Calculated properties

SrCaBr₂ (R-3m, rhombohedral) by r2SCAN meta-GGA → lowest optical phonon at the zone centre (negative if imaginary) 40.06 cm⁻¹
Tl₂CuCdCl₆ (I4/m, tetragonal) by r2SCAN+U+rVV10 → electrons per atom (filled shells, Tl 6s) 2.0, band centre from the valence band top (filled shells, Tl 6s) -2.65 eV, electrons per atom (filled shells, Tl 6p) 0.7, electrons per atom (filled shells, Cu 3d) 9.3, band centre from the valence band top (filled shells, Cu 3d) -3.49 eV, electrons per atom (filled shells, Cd 4d) 10